Calculated properties

According to SevenNet-0 (machine-learned potential), monoclinic CsLuC$_2$O$_6$ (space group C2/c) has a unit cell volume of 641.4 Å³, a number of formula units Z of 4 and a volume per atom of 16.04 Å³.

At the r²SCAN+rVV10 level, orthorhombic Rb$_3$AuBr$_6$ (space group Immm) shows a cell volume of 694.6 Å³ and a number of atoms in the cell of 20.

At the r²SCAN+U level, Cs2AgPuBr6 (space group C2/m) shows a cell volume (Z = 2) of 737.4 Å³ and a volume per atom of 36.87 Å³.

According to HISS+SOC, tetragonal Ba$_3$BeN$_2$S (space group P4/mmm) has a volume of the conventional unit cell of 168.4 Å³ and a number of atoms in the cell of 7.